Computed values

r²SCAN+U+rVV10 run on Cl9Cr2Cs3Li [C2/m] finished: Cr local moment = 3.13 μ_B
r²SCAN+rVV10 run on LaNp3Rb4Se8 [R-3m] finished: Np local moment = 3.76 μ_B